Boltzmann equation in r²SCAN, with Ge's mass set to 24.3 gives La2MgGeO6 [R-3] (temperature: 300, mass of: Ge, mass: 24.3) a relative coherence contribution to the lattice thermal conductivity at 300 K (BTE, r2SCAN, one element's mass changed) of 13.63 %, a Γ_4ph/Γ_total of heat-carrying phonons at 300 K (r2SCAN, BTE, mass of one element changed) of 16.3 %, a Λ_50 at 300 K (phonon BTE, r2SCAN, mass of one element changed) of 2.8 nm, a BTE-calculated LTC along the a axis at 300 K using r2SCAN with one element assigned a different mass of 3.29 W/m·K, a phonon thermal conductivity along the b axis at T = 300 K from r²SCAN Boltzmann transport calculations with the mass of one atomic species modified of 3.29 W/m·K and a κ_ph ∥ c (300 K, phonon BTE, DFT-r2SCAN, modified mass for one element) of 4.16 W/m·K.
r²SCAN+U gives Li2Fe(CO3)(PO4) [P-1] an average Bader charge of Li of 0.92 e, an average Bader charge of Fe of 1.99 e, an average Bader charge of C of 2.37 e, an average Bader charge of P of 3.89 e and an average Bader charge of O of -1.44 e.
WC predicts that Ni3In [P6_3/mmc] (-1.6% uniaxial deformation along [1-100]) has a mean density of states in a window of roughly ±0.2 eV centred on E_F of 1.111 states/eV per atom, a spin polarization near the Fermi level of -40.33 % and a highest spin magnetic moment among all atomic sites of 0.197 Bohr magnetons.
DFT-PBEsol gives NaScTe2 [R-3m] (in the NaLuTe2 lattice) a VRH shear modulus G of 17.71 GPa, an isotropic Young's modulus in the Voigt–Reuss–Hill (VRH) scheme of 43.56 GPa, an elastic modulus C11 of 59.24 GPa, an elastic modulus C12 of 13.87 GPa and an elastic modulus C13 of 14.51 GPa.
DD-RSH-CAM gives Li on Sr's site in Sr3Ga4O9 [P-1] (site 2i at 0.06 0.05 0.19) an ε(1+/0) − E_v of 1.87 eV, an E_c − ε(1+/0) of 4.88 eV, an ε(0/1-) − E_v of 3.02 eV and an E_c − ε(0/1-) of 3.73 eV.
r²SCAN+rVV10 predicts that C26H18I2N2Pd [P-1] has an average Bader charge of N of -1.26 e, an average Bader charge of H of 0.07 e, an average Bader charge of Pd of 0.49 e, an average Bader charge of C of 0.06 e and an average Bader charge of I of -0.39 e.
r²SCAN+rVV10 predicts that NaAc2PaSe6 [R3] has a NN Pa–Se separation of 2.76 Å, a NN Na–Se separation of 2.87 Å and a NN Ac–Se separation of 3.06 Å.
r²SCAN+rVV10 with HSE06 band edges predicts that a Zr_Y center in Y2MgSe4 [Fd-3m] (at the chemical potential limit most favorable to the defect) (remark: further charges may be stable) has an E_form (E_F at midgap) of -0.30 eV.
r²SCAN with spin–orbit coupling gives FeNiRuGe [F-43m] a Fe orbital magnetic moment (spin quantization axis along a) of 0.046 Bohr magnetons and a Ni orbital magnetic moment (spin quantization axis along a) of 0.020 Bohr magnetons.
DFT-HSE06 gives I-42d ZnSnSb2(110) on I-42d CdSnAs2(110) (remark: not checked against measurements) an E_v(ZnSnSb2) - E_v(CdSnAs2) of 0.56 eV and an E_c(ZnSnSb2) - E_c(CdSnAs2) of 0.73 eV.
DFT-HSE06 gives Sr2NbO4 [I4/mmm] (in the Ba2NbO4 lattice) a lowest optical phonon frequency at Γ (imaginary shown as negative) of 47.33 cm-1.
r²SCAN+rVV10 predicts that P6/mmm SrAg5(0001) on R-3m Sb2Te3(0001) (remark: this method failed a lab check: work of separation) has a work of separation (WoS) of 0.92 J/m2.